DFT results

| Crystal | Space group | Functional | Result |
|---|---|---|---|
| AgCoInF6 | P-31c | r²SCAN+U shifted to the HSE06 gap | index of refraction at 589 nm for light polarized perpendicular to the c-axis 1.56; RI at 589 nm (along c) 1.53 |
| Bi2ZrS5 | Cmcm | r²SCAN shifted to the HSE06 gap + spin-orbit coupling | index of refraction along a at a wavelength of 589 nm 4.36; refractive index along the b axis at 589 nm 3.56; RI at 589 nm (along c) 4.51 |
| YVS3 | Pnma | r²SCAN shifted to the HSE06 gap | index of refraction along a at a wavelength of 589 nm 2.23; refractive index along the b axis at 589 nm 2.51; RI at 589 nm (along c) 2.35 |
| SrZnPdF6 | P312 | r²SCAN shifted to the HSE06 gap | index of refraction at 589 nm for light polarized perpendicular to the c-axis 1.54; RI at 589 nm (along c) 1.51 |
| UBrCl2 | Cmcm | r²SCAN+rVV10 shifted to the HSE06 gap | index of refraction along a at a wavelength of 589 nm 2.29; refractive index along the b axis at 589 nm 2.11; RI at 589 nm (along c) 2.11 |
| Y2MnHfO6 | P21/c | r²SCAN+U shifted to the HSE06 gap | refractive index at 589 nm at 22° to the c axis 2.00; principal refractive index at 589 nm (11° from a) 2.06; refractive index along the b axis at 589 nm 2.06 |
| Sr2Hf3O8 | C2/m | r²SCAN shifted to the HSE06 gap | n (λ = 589 nm, E nearly ⊥ bc) 1.84; refractive index at 589 nm at 10° to the c axis 1.91; refractive index along the b axis at 589 nm 1.92 |
| Rb2NiIO6 | C2/m | r²SCAN shifted to the HSE06 gap | n (λ = 589 nm, E nearly ⊥ bc) 1.75; refractive index along the b axis at 589 nm 1.77; refractive index at 589 nm at 8° to the c axis 2.11 |
| C12H12N2S2 | P21 | r²SCAN+rVV10 shifted to the HSE06 gap | refractive index along the b axis at 589 nm 1.66; refractive index at 589 nm at 26° to the c axis 1.90; principal refractive index at 589 nm (37° from a) 2.27 |
| manganotantalite (MnTa2O6) | - | r²SCAN+U shifted to the HSE06 gap | index of refraction along a at a wavelength of 589 nm 2.30; refractive index along the b axis at 589 nm 2.23; RI at 589 nm (along c) 2.26 |
| CsCuFe2Cl8 | C2/m | r²SCAN+U+rVV10 shifted to the HSE06 gap | refractive index along the b axis at 589 nm 1.41; refractive index at 589 nm at 22° to the c axis 1.87; principal refractive index at 589 nm (44° from a) 2.07 |
| Ni2MnF6 | P-31m | r²SCAN+U shifted to the HSE06 gap | index of refraction at 589 nm for light polarized perpendicular to the c-axis 1.57; RI at 589 nm (along c) 1.55 |
| ordered SnSe0.5S1.5 | R-3m | r²SCAN+rVV10 shifted to the HSE06 gap | index of refraction at 589 nm for light polarized perpendicular to the c-axis 2.95; RI at 589 nm (along c) 2.76 |
| TbSeI | Pmmn | r²SCAN+rVV10 shifted to the HSE06 gap | index of refraction along a at a wavelength of 589 nm 2.48; refractive index along the b axis at 589 nm 2.49; RI at 589 nm (along c) 2.34 |
| RbCu2MoBr8 | P-1 | r²SCAN+U+rVV10 shifted to the HSE06 gap | refractive index n at 18° from [010] (λ = 589 nm) 1.77; principal refractive index at 589 nm (18° from a) 1.95; refractive index at 589 nm at 40° to the c axis 2.43 |
| CsCuF4 | I4/mcm | r²SCAN shifted to the HSE06 gap | index of refraction at 589 nm for light polarized perpendicular to the c-axis 1.52; RI at 589 nm (along c) 1.64 |
| UOAt | P4/nmm | r²SCAN+rVV10 shifted to the HSE06 gap | index of refraction at 589 nm for light polarized perpendicular to the c-axis 2.86; RI at 589 nm (along c) 2.90 |
| Sr2OSe | P4/nmm | r²SCAN+rVV10 shifted to the HSE06 gap | index of refraction at 589 nm for light polarized perpendicular to the c-axis 2.16; RI at 589 nm (along c) 2.10 |
| berthierite (FeSb2S4) | - | r²SCAN shifted to the HSE06 gap | index of refraction along a at a wavelength of 589 nm 3.69; refractive index along the b axis at 589 nm 3.60; RI at 589 nm (along c) 3.32 |
| Ba2CeZrS6 | P21/c | r²SCAN+rVV10 shifted to the HSE06 gap | principal refractive index at 589 nm (7° from a) 2.96; refractive index along the b axis at 589 nm 2.98; refractive index at 589 nm nearly normal to the ab plane 2.98 |
| CsK2TeCl | Cmcm | r²SCAN+rVV10 shifted to the HSE06 gap | index of refraction along a at a wavelength of 589 nm 1.86; refractive index along the b axis at 589 nm 1.90; RI at 589 nm (along c) 1.87 |
| CsKNaSb | P-3m1 | r²SCAN+rVV10 shifted to the HSE06 gap | index of refraction at 589 nm for light polarized perpendicular to the c-axis 3.15; RI at 589 nm (along c) 3.14 |
| Cs2LaCeSe4 | P-3m1 | r²SCAN+rVV10 shifted to the HSE06 gap | index of refraction at 589 nm for light polarized perpendicular to the c-axis 2.16; RI at 589 nm (along c) 2.08 |
| Bi2CoTiO6 | R3 | r²SCAN+U shifted to the HSE06 gap | index of refraction at 589 nm for light polarized perpendicular to the c-axis 2.60; RI at 589 nm (along c) 2.47 |